Computed values

compound & symmetry & system & method & remark & Seebeck coefficient at 300 K and a carrier concentration of 1e+18 cm⁻³ [uV/K] & Seebeck coefficient at 300 K and a carrier concentration of 1e+19 cm⁻³ [uV/K] & Seebeck coefficient at 300 K and a carrier concentration of 1e+20 cm⁻³ [uV/K] & Seebeck coefficient at 300 K and a carrier concentration of 1e+21 cm⁻³ [uV/K] \\
\hline
Ba$_{2}$La$_{2}$ZnW$_{2}$O$_{12}$ & R$\bar{3}$ & conduction electrons & r2SCAN + SOC & The electrons are so heavy that they may hop rather than move in bands, which the calculation assumes & -749 & -551 & -352 & -154 \\
thortveitite-type indium germanate & - & hole transport & r2SCAN + SOC & - & 699 & 502 & 309 & 148 \\